DFT results

silicon carbide [P3m1], vanadium substituting for Si, site 1b at 1/3 2/3 0.6 / r2SCAN with HSE06 band edges / zero-phonon line (ZPL) for hole capture at q = 0 1.52 eV / reorganisation energy λ for hole capture by a centre of charge 0 0.34 eV / avg. phonon energy (h⁺ capture at q = 0) 90 meV / Huang–Rhys factor S (lower bound, hole capture, q = 0) 3.7 / classical activation energy for non-radiative capture of a hole by the defect with charge 0 1.04 eV / emission peak energy for radiative hole capture in charge state 0 1.19 eV
ZnTaO3F [P-1], Co substituting for Zn / r2SCAN with HSE06 band edges (remark: further charges may be stable) / zero-phonon line (ZPL) for electron capture at q = +1 3.74 eV / Franck–Condon relaxation energy on electron trapping by the +1 charge state 0.92 eV / mean energy of the phonons coupled to electron capture by a center of charge +1 85 meV / classical NMP barrier (e⁻ capture, initial charge state +1) 2.14 eV / emission peak energy for radiative electron capture in charge state +1 2.81 eV / full width at half maximum of the emission band at room temperature for electron capture at charge +1 0.69 eV
LiC2O2 [C2/m], F substituting for O, site 4i at 0.19 0 0.13 / r2SCAN with HSE06 band edges / zero-phonon line (ZPL) for hole capture at q = 0 1.95 eV / reorganisation energy λ for hole capture by a centre of charge 0 1.40 eV / avg. phonon energy (h⁺ capture at q = 0) 89 meV / Huang–Rhys factor S (lower bound, hole capture, q = 0) 15.7
h-boron nitride [P63/mmc], Fe substituting for B / HSE06 / zero-phonon line (ZPL) for hole capture at q = -1 3.63 eV / reorganisation energy λ for hole capture by a centre of charge -1 0.45 eV / avg. phonon energy (h⁺ capture at q = -1) 124 meV / classical activation energy for non-radiative capture of a hole by the defect with charge -1 5.61 eV / emission peak energy for radiative hole capture in charge state -1 3.18 eV / emission FWHM at room temperature for hole capture in charge state -1 0.56 eV
MgCd4S5 [R3m], F on S's site, site 3a at 0 0 0.35 / r2SCAN+rVV10 with HSE06 band edges / zero-phonon line (ZPL) for hole capture at q = -1 2.00 eV / reorganisation energy λ for hole capture by a centre of charge -1 0.78 eV / avg. phonon energy (h⁺ capture at q = -1) 26 meV / Huang–Rhys factor S (lower bound, hole capture, q = -1) 29.6 / classical activation energy for non-radiative capture of a hole by the defect with charge -1 0.47 eV / emission peak energy for radiative hole capture in charge state -1 1.21 eV
zinc-blende Ge0.5Si0.5, N interstitial defect / r2SCAN with HSE06 band edges / zero-phonon line (ZPL) for hole capture at q = -1 0.62 eV / reorganisation energy λ for hole capture by a centre of charge -1 0.20 eV / avg. phonon energy (h⁺ capture at q = -1) 33 meV / Huang–Rhys factor S (lower bound, hole capture, q = -1) 6.1 / classical activation energy for non-radiative capture of a hole by the defect with charge -1 0.22 eV / emission peak energy for radiative hole capture in charge state -1 0.42 eV
mercury beryllium selenide (HgBeSe2) [Pna21], antisite Se on the Hg sublattice / r2SCAN with HSE06 band edges / zero-phonon line (ZPL) for hole capture at q = -2 1.22 eV / reorganisation energy λ for hole capture by a centre of charge -2 0.48 eV / emission peak energy for radiative hole capture in charge state -2 0.74 eV / emission FWHM at room temperature for hole capture in charge state -2 0.38 eV
orthoenstatite-type magnesium metagermanate, Sb substituting for Ge, site 8c at 0.04 0.73 0.65 / r2SCAN with HSE06 band edges / zero-phonon line (ZPL) for hole capture at q = 0 3.41 eV / reorganisation energy λ for hole capture by a centre of charge 0 1.59 eV / avg. phonon energy (h⁺ capture at q = 0) 56 meV / Huang–Rhys factor S (lower bound, hole capture, q = 0) 28.4 / classical activation energy for non-radiative capture of a hole by the defect with charge 0 0.52 eV / emission peak energy for radiative hole capture in charge state 0 1.82 eV